Computed values

According to r2SCAN, Sr3Al2SnO9 in P-3m1, #164 has a spontaneous magnetization of 0.13 T and a spin polarization at EF of -89 %. At the r2SCAN + SOC level, holes in the valence band of C6H6KNaO7 in P-1, #2 shows a Seebeck coefficient S at room temperature and doping concentration 1e+18 cm⁻³ of 740 μV/K, a Seebeck coefficient S at room temperature and doping concentration 1e+19 cm⁻³ of 542 μV/K, a Seebeck coefficient S at room temperature and doping concentration 1e+20 cm⁻³ of 342 μV/K and a Seebeck coefficient S at room temperature and doping concentration 1e+21 cm⁻³ of 132 μV/K. At the r2SCAN+rVV10 level, Na4Ba3P4 in Immm, #71 shows an E_f of -0.9 eV atom⁻¹. According to r2SCAN, Ni2IrSi in P4/mmm, #123 has a magnetic moment per atom of 0.2 μB per atom. According to r2SCAN, Ba2BeN2 in I4/mmm, #139 has a 5p-projected electron count per Ba site in the occupied bands of 5.9, a VBM-referenced center of mass of the occupied Ba 5p partial DOS of -12.59 eV, a 2p-projected electron count per N site in the occupied bands of 4.6 and a VBM-referenced center of mass of the occupied N 2p partial DOS of -1.59 eV. At the r2SCAN level, the dilute limit of Cu doping in Pd16S7 in I-43m, #217 (remark: it replaces Pd) shows a dissolution energy at saturation of 0.05 eV and a change in volume on solute incorporation of -2.3 Å³ per solute atom. According to r2SCAN+U+rVV10, Cu2PtF6 in C2/c, #15 has a magnetic moment per atom of 0.2 μB per atom. According to r2SCAN+U, LiMnAs2O7 in P1, #1 has an E_f of -1.7 eV atom⁻¹.